DFT results

Task: estimate the HSE result for the (10-11) surface of BaCaMgF6 (P-31c) (ending in F over F and Ca, from the bulk band edges).
Answer: surface ionization energy 9.29 eV

Q: What does HSE give for Ba<sub>2</sub>Ca<sub>2</sub>SnTe<sub>5</sub> (C2)?
A: The theoretical band gap is 2.16 eV.

Q: What does r²SCAN+SOC give for Ba<sub>3</sub>Ag<sub>2</sub>Zn<sub>2</sub>P<sub>4</sub> (P-3m1) (remark: The undoped crystal's own electrons and holes change the coefficient by 10 μV/K or more up to 10²⁰ per cm³ at 300 K, up to 10²⁰ at 600 K and up to 10²⁰ at 900 K, and the second set's often at heavier doping and lower temperature too. Those values hang on the overlap, and on giving electrons and holes the same relaxation time. r2SCAN can close a real gap)?
A: The undoped conductivity over relaxation time (a, 600 K) is 22 ×10¹⁸ per Ω m s and the undoped conductivity over relaxation time (a, 900 K) is 26 ×10¹⁸ per Ω m s.

Task: estimate the r²SCAN+rVV10 result for AgTeS<sub>2</sub> (Pmn2<sub>1</sub>).
Answer: nearest neighbours (Te–S) 2.32 Å and nearest neighbours (Ag–S) 2.46 Å

Task: estimate the r²SCAN with HSE06 band edges result for a Ca vacancy in anhydrite (CaSO<sub>4</sub>) (Cmcm) (remark: further charges may be stable).
Answer: emission width at 300 K (electron capture at charge -1) 0.82 eV

Q: What does r²SCAN give for B in place of Si at the interface of CaF2 on Si(111) (0.49×10¹⁴ per cm²) (remark: an idealized interface; this method failed its lab check)?
A: The segregation energy (from the interior of Si) is 0.05 eV.

Q: What does r²SCAN give for Cu<sub>2</sub>SiSe<sub>3</sub> (Cc)?
A: The vibrational free energy (50 K) is 32 meV/atom, the vibrational free energy (100 K) is 27 meV/atom, the vibrational free energy (200 K) is 7 meV/atom, the vibrational free energy (298 K) is -24 meV/atom, the vibrational free energy (600 K) is -161 meV/atom and the vibrational free energy (1000 K) is -403 meV/atom.

Task: estimate the r²SCAN result for SrPd<sub>2</sub>Ag<sub>2</sub>Al (Cmmm).
Answer: states at the Fermi level 0.41 per eV per atom

Task: estimate the r²SCAN+rVV10 result for C12H15FN2O4 (C2).
Answer: volume 8.2 Å³ per atom

Task: estimate the r²SCAN result for YIr<sub>6</sub>Ge<sub>3</sub>Si (P-6m2).
Answer: shear modulus 105 GPa, Young's modulus 274 GPa, Poisson ratio 0.31, density 14.6 g/cm³, hydrostatic bulk modulus 241 GPa and universal anisotropy index 0.01

Q: What does r²SCAN give for RbLiGd2S4 (Cmcm)?
A: The electron density of states mass is 0.90 m_e, the effective density of conduction states at 300 K is 2.1e+19 per cm³, the distance to the next conduction band of its spin is 0.00 eV, the hole mass is 1.6 m_e, the hole density of states mass is 3.5 m_e and the effective density of valence states at 300 K is 1.7e+20 per cm³.

Q: What does r²SCAN+rVV10 give for tetragonal SrAu<sub>2</sub>O<sub>4</sub>(100) on an orthorhombic ScAlN<sub>2</sub>(100) [wurtzite (11-20)] substrate?
A: The work of separation is 2.97 J/m², the shortest distance across is 1.80 Å and the interface dipole is -0.237 eV.

Task: estimate the LDA result for CsRbS (P4<sub>2</sub>/mmc).
Answer: theoretical smallest direct gap 1.632 eV

Task: estimate the r²SCAN result for Ta<sub>2</sub>MnFe<sub>3</sub> (R-3m).
Answer: mean Bader charge (Ta) 0.85 e, mean Bader charge (Mn) -0.25 e and mean Bader charge (Fe) -0.48 e

Task: estimate the r²SCAN result for Zr2IrIn (P4/mmm).
Answer: electrons per atom (filled shells, In 5p) 2.4 and band centre from the Fermi level (filled shells, In 5p) -2.64 eV

Task: estimate the r²SCAN result for CaLa<sub>3</sub>S<sub>4</sub> (Cmmm).
Answer: elastic constant (C11) 134 GPa, elastic constant (C12) 24.5 GPa, elastic constant (C13) 76.7 GPa, elastic constant (C22) 184 GPa, elastic constant (C23) 23.8 GPa and elastic constant (C33) 132 GPa

Q: What does r²SCAN give for MgZrCo<sub>2</sub> (P4/mmm)?
A: The interband ε2 (3 eV) is 15 and the interband ε2 (5 eV) is 10.

Task: estimate the PET-MAD-S 1.6 (machine-learned potential) result for Mg<sub>7</sub>Se<sub>3</sub>Te<sub>4</sub> (R3m).
Answer: shear modulus (Hill average) 14.87 GPa, Young's modulus (Hill average) 39.69 GPa, elastic constant C11 64.22 GPa, elastic constant C12 29.07 GPa, elastic constant C13 25.74 GPa and elastic constant C33 69.57 GPa

Q: What does PBEsol+SOC give for Hf<sub>2</sub>VS<sub>6</sub> (R-3) (-3% (0001) biaxial strain)?
A: The net magnetic moment is 0.11 μB per atom.

Task: estimate the r²SCAN result for SrB<sub>2</sub>Se<sub>4</sub> (Cc).
Answer: elastic constant (C11) 43.5 GPa, elastic constant (C12) 23.2 GPa, elastic constant (C13) 20.0 GPa, elastic constant (C22) 45.5 GPa, elastic constant (C23) 24.0 GPa and elastic constant (C33) 72.6 GPa

Task: estimate the r²SCAN with HSE06 band edges result for a Cl-for-F substitution in rutile MgF<sub>2</sub> (P4<sub>2</sub>/mnm).
Answer: transition level above valence band (+1/0) 1.68 eV and transition level below conduction band (+1/0) 7.79 eV

Q: What does r²SCAN+SOC give for hole transport in MgZn<sub>2</sub>WN<sub>4</sub> (I-42m)?
A: The highest power factor over relaxation time (300 K) is 20 ×10¹⁰ W/(m K² s), the highest power factor over relaxation time (600 K) is 52 ×10¹⁰ W/(m K² s) and the highest power factor over relaxation time (900 K) is 74 ×10¹⁰ W/(m K² s).

Q: What does r²SCAN+rVV10 give for Sr<sub>2</sub>AuP (P2<sub>1</sub>/m)?
A: The energy above hull is 37 meV/atom, the cohesive energy is 3.87 eV/atom, the density is 6.10 g/cm³ and the formation energy with spin-orbit coupling is -1.045 eV/atom.

Task: estimate the r²SCAN result for PdAu<sub>2</sub>Sn<sub>3</sub> (R-3c).
Answer: interband ε2 (0.5 eV) 41, interband ε2 (0.75 eV) 49, interband ε2 (1 eV) 52, interband ε2 (1.25 eV) 39, interband ε2 (1.5 eV) 35 and interband ε2 (2 eV) 22

Q: What does r²SCAN give for LaNiBi (F-43m)?
A: The powder d is 361 pm/V, the largest d with pump and harmonic polarised alike is 493 pm/V, the refractive index is 4.552 and the Miller ratio is 0.047 pm/V.

Task: estimate the r²SCAN result for AgZn<sub>8</sub> (C2/m).
Answer: permittivity at 633 nm (ε1) -18 and permittivity at 633 nm (ε2) 40

Task: estimate the HSE result for Pb<sub>5</sub>S<sub>4</sub>Te (R-3m) (+2% equibiaxial strain in (11-20), other strain components zero).
Answer: theoretical band gap 0.93 eV

Task: estimate the r²SCAN result for KAlSe<sub>2</sub> (I4/mcm).
Answer: mean electron effective mass 0.24 electron masses

Task: estimate the r²SCAN+rVV10 with HSE06 band edges result for LaAlO<sub>3</sub>(11−20) (rhombohedral perovskite structure) with a Zn(0001) overlayer.
Answer: electron barrier 1.10 eV

Q: What does r²SCAN give for Sr<sub>2</sub>MoO<sub>5</sub> (C2/m)?
A: The energy above hull is 93 meV/atom, the cohesive energy is 5.67 eV/atom and the density is 4.24 g/cm³.

Q: What does r²SCAN+rVV10 give for face-centered cubic Rh(100) on a rock-salt NiO(100) substrate?
A: The shortest distance across is 2.16 Å and the interface dipole is 1.02 eV.

Q: What does r²SCAN give for UAl2 (Fd-3m)?
A: The sizes of spin moments (with spin-orbit coupling, U) is 2.22 μB.